Simulation summary

When VB2O4 in C2/c (start: r²SCAN) is calculated with spin-polarised G₀W₀@r2SCAN, the energy of the lowest unoccupied d state above the CBM (G0W0 from r2SCAN) is 0.00 eV.